First-principles data

compound & space group & functional & remark & magnetic moment per formula unit [μB] \\
\hline
tetragonal SnRuSr2O6 & I4/m & HSE06 & not the ground state & 2.0 \\
L10 NiFe & #123 & PBE & - & 3.17 \\
Rb$_{2}$MgS$_{2}$ & #72 & r2SCAN+rVV10 & - & 0.00 \\
Pr$_{3}$VO$_{7}$ & #173 & r2SCAN & 4f moments left out & 0.00 \\